Computed values

Compound  Space group  Theory  Bulk elastic modulus [GPa]  observed
CaAsH  R3m  MACE-MPA-0 (machine-learned potential)  39  -
CuAuAl2Se4  I-42m  DFT-r2SCAN  70  -
rock-salt hafnium carbide  -  DFT-r2SCAN  246  bulk modulus 241 GPa (298 K)
DyFe₆Ga₆  Immm  DFT-r2SCAN  127  -
YMgInGe2  P3m1  DFT-r2SCAN  66  -
AlIn<sub>8</sub>La<sub>2</sub>  P4/mmm  DFT-r2SCAN  53  -
Ba<sub>2</sub>OSb<sub>2</sub>Zn<sub>2</sub>  P6<sub>3</sub>/mmc  r2SCAN+rVV10  52  -
GeV3O9  Cc  r2SCAN+U  51  -
rhombohedral antimony  R-3m  optB88-vdW  35  bulk modulus 40.43 GPa (298 K, isothermal)
ordered W<sub>0.5</sub>Mo<sub>0.5</sub>  C2/m  DFT-r2SCAN  296  -
Bi<sub>3</sub>In<sub>8</sub>  C2/m  r2SCAN+rVV10  42  -
Bi2Ti2O7  Ima2  r2SCAN+U  121  -